## Sc3Al [P6_3/mmc]
DFT (r2SCAN) results
remark: metallic, and in good metals electrons carry most of the heat
B/G: 1.46
longitudinal sound velocity: 6.48 km/s
sound velocity v_T (shear mode): 3.88 km/s
average sound velocity: 4.29 km/s
θ_Debye: 457 K
theoretical minimum κ_L: 1.0 W/(m K)

## LiCeGe2 [Pnma]
DFT (r2SCAN) results
remark: metallic, and in good metals electrons carry most of the heat
B/G: 1.26
longitudinal sound velocity: 4.49 km/s
sound velocity v_T (shear mode): 2.79 km/s
average sound velocity: 3.07 km/s
θ_Debye: 332 K
theoretical minimum κ_L: 0.74 W/(m K)

## SrYb2O4 [Pnma]
DFT (r2SCAN) results
B/G: 1.79
longitudinal sound velocity: 5.21 km/s
sound velocity v_T (shear mode): 2.95 km/s
average sound velocity: 3.28 km/s
θ_Debye: 405 K
theoretical minimum κ_L: 1.1 W/(m K)

## ScPt6Sb [P4/mmm]
DFT (r2SCAN) results
remark: metallic, and in good metals electrons carry most of the heat
B/G: 3.37
longitudinal sound velocity: 4.17 km/s
sound velocity v_T (shear mode): 1.92 km/s
average sound velocity: 2.17 km/s
θ_Debye: 255 K
theoretical minimum κ_L: 0.70 W/(m K)

## Zr3Ti2Pt3 [P6_3/mcm]
DFT (r2SCAN) results
remark: metallic, and in good metals electrons carry most of the heat
B/G: 2.42
longitudinal sound velocity: 4.84 km/s
sound velocity v_T (shear mode): 2.50 km/s
average sound velocity: 2.80 km/s
θ_Debye: 316 K
theoretical minimum κ_L: 0.79 W/(m K)

## Y2Ir2Al [Immm]
DFT (r2SCAN) results
remark: metallic, and in good metals electrons carry most of the heat
B/G: 2.97
longitudinal sound velocity: 4.43 km/s
sound velocity v_T (shear mode): 2.13 km/s
average sound velocity: 2.40 km/s
θ_Debye: 262 K
theoretical minimum κ_L: 0.65 W/(m K)

## Cu2GaAlS4 [I-4]
DFT (r2SCAN) results
B/G: 2.25
longitudinal sound velocity: 5.92 km/s
sound velocity v_T (shear mode): 3.13 km/s
average sound velocity: 3.50 km/s
θ_Debye: 394 K
theoretical minimum κ_L: 0.97 W/(m K)

## Y2ScRh4Ge3 [P-4m2]
DFT (r2SCAN) results
remark: metallic, and in good metals electrons carry most of the heat
B/G: 3.76
longitudinal sound velocity: 4.93 km/s
sound velocity v_T (shear mode): 2.19 km/s
average sound velocity: 2.47 km/s
θ_Debye: 280 K
theoretical minimum κ_L: 0.75 W/(m K)

## anhydrous carnotite (KUVO6)
DFT (r2SCAN) results
B/G: 1.88
longitudinal sound velocity: 3.56 km/s
sound velocity v_T (shear mode): 1.99 km/s
average sound velocity: 2.21 km/s
θ_Debye: 262 K
theoretical minimum κ_L: 0.66 W/(m K)

## NbW4Mo5 [P4/mmm]
DFT (r2SCAN) results
remark: metallic, and in good metals electrons carry most of the heat
B/G: 2.13
longitudinal sound velocity: 5.79 km/s
sound velocity v_T (shear mode): 3.11 km/s
average sound velocity: 3.47 km/s
θ_Debye: 411 K
theoretical minimum κ_L: 1.1 W/(m K)

## Sr2Pt3Cu [R-3m]
DFT (r2SCAN) results
remark: metallic, and in good metals electrons carry most of the heat
B/G: 2.37
longitudinal sound velocity: 3.88 km/s
sound velocity v_T (shear mode): 2.01 km/s
average sound velocity: 2.25 km/s
θ_Debye: 249 K
theoretical minimum κ_L: 0.61 W/(m K)

## LaV6Sn6 [P6/mmm]
DFT (r2SCAN) results
remark: metallic, and in good metals electrons carry most of the heat
B/G: 1.18
longitudinal sound velocity: 4.79 km/s
sound velocity v_T (shear mode): 3.02 km/s
average sound velocity: 3.33 km/s
θ_Debye: 365 K
theoretical minimum κ_L: 0.82 W/(m K)

## Y2Ir3AlSi4 [P-4m2]
DFT (r2SCAN) results
remark: metallic, and in good metals electrons carry most of the heat
B/G: 3.33
longitudinal sound velocity: 5.14 km/s
sound velocity v_T (shear mode): 2.38 km/s
average sound velocity: 2.68 km/s
θ_Debye: 312 K
theoretical minimum κ_L: 0.84 W/(m K)

## trigonal TbH3
DFT (r2SCAN) results
B/G: 1.43
longitudinal sound velocity: 4.81 km/s
sound velocity v_T (shear mode): 2.89 km/s
average sound velocity: 3.20 km/s
θ_Debye: 447 K
theoretical minimum κ_L: 1.3 W/(m K)

## C8H12N2NiO4S [Pmc21]
r2SCAN+rVV10 results
B/G: 2.99
longitudinal sound velocity: 5.52 km/s
sound velocity v_T (shear mode): 2.65 km/s
average sound velocity: 2.98 km/s
θ_Debye: 432 K
theoretical minimum κ_L: 1.4 W/(m K)

## Ti3Mn2Al3 [Immm]
DFT (r2SCAN) results
remark: metallic, and in good metals electrons carry most of the heat
B/G: 1.48
longitudinal sound velocity: 6.40 km/s
sound velocity v_T (shear mode): 3.82 km/s
average sound velocity: 4.22 km/s
θ_Debye: 506 K
theoretical minimum κ_L: 1.3 W/(m K)

## MgIrPd2B [P4/mmm]
DFT (r2SCAN) results
remark: metallic, and in good metals electrons carry most of the heat
B/G: 2.60
longitudinal sound velocity: 5.12 km/s
sound velocity v_T (shear mode): 2.58 km/s
average sound velocity: 2.89 km/s
θ_Debye: 357 K
theoretical minimum κ_L: 0.98 W/(m K)

## Ni6InAl [P4/mmm]
DFT (r2SCAN) results
remark: metallic, and in good metals electrons carry most of the heat
B/G: 2.23
longitudinal sound velocity: 5.86 km/s
sound velocity v_T (shear mode): 3.10 km/s
average sound velocity: 3.47 km/s
θ_Debye: 453 K
theoretical minimum κ_L: 1.3 W/(m K)

## SrCuScTe3 [P2_1/m]
r2SCAN+rVV10 results
B/G: 1.89
longitudinal sound velocity: 3.65 km/s
sound velocity v_T (shear mode): 2.03 km/s
average sound velocity: 2.26 km/s
θ_Debye: 221 K
theoretical minimum κ_L: 0.46 W/(m K)

## Sr2Rh4GeSb3 [P-4m2]
DFT (r2SCAN) results
remark: metallic, and in good metals electrons carry most of the heat
B/G: 3.33
longitudinal sound velocity: 4.15 km/s
sound velocity v_T (shear mode): 1.92 km/s
average sound velocity: 2.17 km/s
θ_Debye: 233 K
theoretical minimum κ_L: 0.58 W/(m K)

## C12H14CuN4O5 [C2]
r2SCAN+rVV10 results
B/G: 3.33
longitudinal sound velocity: 4.84 km/s
sound velocity v_T (shear mode): 2.24 km/s
average sound velocity: 2.53 km/s
θ_Debye: 360 K
theoretical minimum κ_L: 1.2 W/(m K)

## MnTi2Te6 [P-3m1]
r2SCAN+rVV10 results
remark: metallic, and in good metals electrons carry most of the heat
B/G: 1.86
longitudinal sound velocity: 2.87 km/s
sound velocity v_T (shear mode): 1.61 km/s
average sound velocity: 1.79 km/s
θ_Debye: 177 K
theoretical minimum κ_L: 0.37 W/(m K)

## C9H14AgN5S3 [P63/m]
r2SCAN+rVV10 results
B/G: 2.38
longitudinal sound velocity: 4.29 km/s
sound velocity v_T (shear mode): 2.23 km/s
average sound velocity: 2.49 km/s
θ_Debye: 347 K
theoretical minimum κ_L: 1.1 W/(m K)

## MgCo4Sn6 [I-42m]
DFT (r2SCAN) results
remark: metallic, and in good metals electrons carry most of the heat
B/G: 1.84
longitudinal sound velocity: 4.90 km/s
sound velocity v_T (shear mode): 2.75 km/s
average sound velocity: 3.06 km/s
θ_Debye: 345 K
theoretical minimum κ_L: 0.83 W/(m K)